First-principles data

formula, symmetry, theory, result
K3MnO4, #198, r2SCAN+U, magnetization 0.17 T
ScNpMoO6, #102, r2SCAN+U, magnetization 0.41 T
La5Mg4Al, #123, r2SCAN, magnetization 0.017 T; DOS spin polarization at EF -1 %
Rb3CeAc2S6, #12, r2SCAN+rVV10, magnetization 0.031 T
Sc6Co5Pt, Cmmm, r2SCAN, magnetization 0.10 T; DOS spin polarization at EF 37 %
Rb4CuZn3F12, #139, r2SCAN+U, magnetization 0.042 T
Mn4Pt15Sn, #123, r2SCAN, magnetization 0.72 T; DOS spin polarization at EF 22 %
Li2PbPuBr8, P-1, r2SCAN+U, magnetization 0.12 T
CsUSeS, #160, r2SCAN+rVV10, magnetization 0.28 T; DOS spin polarization at EF 100 %
CeTiF6, #71, r2SCAN+U, magnetization 0.15 T
Sc4AgIn, #12, r2SCAN, magnetization 0.32 T; DOS spin polarization at EF -7 %
Nb3Te5, #1, r2SCAN+rVV10, magnetization 0.015 T; DOS spin polarization at EF 24 %
La3Ni4Al4, I-43m, r2SCAN, magnetization 0.070 T; DOS spin polarization at EF 71 %
MgNi3C, #221, r2SCAN, magnetization 0.12 T; DOS spin polarization at EF -65 %
Co4AmO8, C2/m, r2SCAN+U, magnetization 0.40 T; DOS spin polarization at EF 90 %
FeF4, C2/c, r2SCAN+U, magnetization 0.00 T; E(lowest non-FM order) − E(FM) -17 meV per magnetic atom
Fe2Rh3Pt3, #47, r2SCAN, magnetization 0.91 T; DOS spin polarization at EF 22 %
Ba3Sr4Mg, P4/mmm, r2SCAN, magnetization 0.004 T; DOS spin polarization at EF 17 %
Ca3UNp2N6, #12, r2SCAN, magnetization 0.51 T; DOS spin polarization at EF 100 %
Rb4Ce3PuSe8, #166, r2SCAN+rVV10, magnetization 0.13 T
Rb2Tl2RhO6, #12, r2SCAN, magnetization 0.063 T; DOS spin polarization at EF -100 %
Ba2ZnAl5, #63, r2SCAN, magnetization 0.025 T; DOS spin polarization at EF 1 %
AgMnPuO6, #163, r2SCAN, magnetization 0.41 T
BaAgF6, #166, r2SCAN, magnetization 0.099 T; DOS spin polarization at EF 100 %